Computed values

When glassy Ge45Se28S19Te8 is calculated with r2SCAN with HSE06's shift (remark: a learned potential made the glass), the n at 1550 nm is 3.159.

We ran r2SCAN with HSE06's shift on glassy Ge46Se38In16 (remark: a learned potential made the glass) and found that its n at 1550 nm is 4.232.

When glassy Te35Sb33Si32 is calculated with r2SCAN with HSE06's shift (remark: a learned potential made the glass), the n at 1550 nm is 4.442.

When glassy Ge45Te30Sb25 is calculated with r2SCAN with HSE06's shift (remark: a learned potential made the glass), the n at 1550 nm is 5.225.

When glassy Se58Si27Sb8As7 is calculated with r2SCAN with HSE06's shift (remark: a learned potential made the glass), the n at 1550 nm is 2.407.

We ran r2SCAN with HSE06's shift on amorphous Ge26In8Te35Se31 (remark: a learned potential made the glass) and found that its n at 1550 nm is 3.576.

We ran r2SCAN with HSE06's shift on glassy Sb50Te28S16Ge6 (remark: a learned potential made the glass) and found that its n at 1550 nm is 4.893.

We ran r2SCAN with HSE06's shift on glassy Te58Sb24As10Se8 (remark: a learned potential made the glass) and found that its n at 1550 nm is 4.744.

We ran r2SCAN with HSE06's shift on glassy Se56As18Sb15Ge11 (remark: a learned potential made the glass) and found that its n at 1550 nm is 2.924.

We ran r2SCAN with HSE06's shift on glassy Ge49Te28Se23 (remark: a learned potential made the glass) and found that its n at 1550 nm is 4.347.

We ran r2SCAN with HSE06's shift on glassy Se91As9 (remark: a learned potential made the glass) and found that its n at 1550 nm is 2.638.

When amorphous Si8Se78Te14 is calculated with r2SCAN with HSE06's shift (remark: a learned potential made the glass), the n at 1550 nm is 2.816.